{"formula": "Pt3MoTi4", "sg": "P4/mmm", "xc": "PBEsol", "unit-cell volume [Å³]": 122.5, "number of formula units Z": 1}
{"formula": "Ga2In2AsSb3", "sg": "P4mm", "xc": "mBEEF", "cell volume [Å³]": 196.7, "number of atoms in the cell": 8}
{"formula": "Ho3NiGe2", "sg": "Pnma", "xc": "r²SCAN", "conventional cell volume (Z = 4) [Å³]": 520.8, "volume per atom [Å³]": 21.70}
{"formula": "AlIn5N3P3", "sg": "P3m1", "xc": "r²SCAN", "volume of the unit cell [Å³]": 233.0, "number of atoms in the cell": 12}
{"formula": "Ag2CaSe2", "sg": "P-3m1", "xc": "rev-vdW-DF2", "volume of the unit cell (Z = 1) [Å³]": 114.5, "volume per atom [Å³]": 22.90}
{"formula": "NaGeAsSe3", "sg": "P21/m", "xc": "r2SCAN+rVV10", "volume of the unit cell [Å³]": 289.4, "number of atoms in the cell": 12}
{"formula": "MnPdO4", "sg": "P21/c", "xc": "r2SCAN+U", "volume of the unit cell [Å³]": 118.2, "number of atoms in the cell": 12}
{"formula": "Mn2PtAu6", "sg": "C2/m", "xc": "r²SCAN", "cell volume (Z = 2) [Å³]": 301.1}
{"formula": "CrNaK2H6", "sg": "Fm-3m", "xc": "PBEsol", "conventional cell volume [Å³]": 522.7, "number of formula units Z": 4, "volume per atom [Å³]": 13.07}
{"formula": "Sn7Ge9", "sg": "P3m1", "xc": "r²SCAN", "volume of the conventional unit cell [Å³]": 449.5, "number of formula units Z": 1}
{"formula": "Bi2O5", "sg": "Cmmm", "xc": "PBEsol", "unit cell volume [Å³]": 237.2, "number of formula units Z": 2}
{"formula": "VW3Si2C6", "sg": "P3m1", "xc": "PBEsol", "unit cell volume (12 atoms) [Å³]": 139.4, "volume per atom [Å³]": 11.61}
{"formula": "K2CaSi2O5(CO3)", "sg": "P6322", "xc": "r²SCAN", "unit-cell volume [Å³]": 393.4, "number of formula units Z": 2}
{"formula": "Ag4Zn5", "sg": "I4/mmm", "xc": "r²SCAN", "conventional cell volume (18 atoms) [Å³]": 277.6}
{"formula": "SnBaO2", "sg": "P4mm", "xc": "LDA", "unit cell volume [Å³]": 68.87, "number of atoms in the cell": 4, "volume per atom [Å³]": 17.22}
{"formula": "CdSe", "sg": "Fm-3m", "xc": "PBEsol", "unit cell volume (8 atoms) [Å³]": 178.2}
{"formula": "MoWSe6", "sg": "Pmma", "xc": "GFN1-xTB (tight binding)", "remark": "doubtful: it relaxed to a cell whose proportions differ from the given one's by over 8%", "cell volume (16 atoms) [Å³]": 505.4}
{"formula": "SrBa2Ge6", "sg": "Immm", "xc": "r²SCAN", "volume of the unit cell (Z = 2) [Å³]": 550.4}
{"formula": "TcFeNaCl6", "sg": "C2", "xc": "r2SCAN+U", "unit cell volume (18 atoms) [Å³]": 421.6}
{"formula": "Ru2CrMg", "sg": "Fm-3m", "xc": "r²SCAN", "unit cell volume [Å³]": 213.6, "number of formula units Z": 4}
{"formula": "PbHg4SeTe4", "sg": "Imm2", "xc": "HISS+SOC", "unit cell volume [Å³]": 706.9, "number of atoms in the cell": 20}
{"formula": "TiNiSi4", "sg": "C2/m", "xc": "PET-OMat-S (machine-learned potential)", "conventional cell volume [Å³]": 178.1, "number of atoms in the cell": 12}
{"formula": "RuFeTi2", "sg": "Fm-3m", "xc": "r²SCAN", "unit cell volume [Å³]": 217.8, "number of formula units Z": 4, "volume per atom [Å³]": 13.61}
{"formula": "NaSi2N3", "sg": "Cmc21", "xc": "PBE", "volume of the unit cell (24 atoms) [Å³]": 259.0, "volume per atom [Å³]": 10.79}
{"formula": "Pd4Zr3P2As2", "sg": "I-42m", "xc": "HSE06", "unit-cell volume [Å³]": 427.3, "number of formula units Z": 2, "volume per atom [Å³]": 19.42}
{"formula": "VScO4", "sg": "P21/c", "xc": "r²SCAN", "unit cell volume (12 atoms) [Å³]": 129.1}
{"formula": "Be4HgTe5", "sg": "I-4m2", "xc": "PET-OMat-S+D3(BJ) (machine-learned potential)", "conventional cell volume (20 atoms) [Å³]": 481.5, "volume per atom [Å³]": 24.08}
{"formula": "Zn3MgTe3Se", "sg": "Amm2", "xc": "LDA", "volume of the conventional unit cell [Å³]": 435.3, "number of atoms in the cell": 16}
{"formula": "Rh2Cr", "sg": "Cmcm", "xc": "SevenNet-0 (machine-learned potential)", "remark": "doubtful: it relaxed to a cell whose proportions differ from the given one's by over 8%", "unit cell volume (12 atoms) [Å³]": 161.2, "volume per atom [Å³]": 13.43}
{"formula": "CuY5Te4", "sg": "I4/m", "xc": "r2SCAN+rVV10", "unit cell volume [Å³]": 560.6, "number of formula units Z": 2}
{"formula": "RuZrPb2O6", "sg": "Amm2", "xc": "SevenNet-l3i5 (machine-learned potential)", "cell volume V [Å³]": 282.3, "number of formula units Z": 2, "volume per atom [Å³]": 14.12}
{"formula": "Cs3RbAu2Sb2", "sg": "Pm", "xc": "r2SCAN+rVV10", "conventional cell volume [Å³]": 318.5, "number of formula units Z": 1}